Calculated properties

Cu2 S2 Se2 Si1 Zn1 (space group C2) by r2SCAN+SOC -> E_f -0.58 eV/atom
Ir2 Mg1 Si2 (space group Pmmn) by PBEsol -> E_f -0.56 eV/atom